DFT results

r²SCAN predicts that Hf₂VRu₅B₂ in P4/mbm has a reflectance (λ = 450 nm) of 56 %, a reflectance (λ = 550 nm) of 55 %, a reflectance (λ = 633 nm) of 58 % and a reflectance (λ = 650 nm) of 58 %. r²SCAN+rVV10 gives La₃As₂S in Immm a reflectance (λ = 450 nm) of 28 %, a reflectance (λ = 550 nm) of 29 %, a reflectance (λ = 633 nm) of 28 % and a reflectance (λ = 650 nm) of 27 %.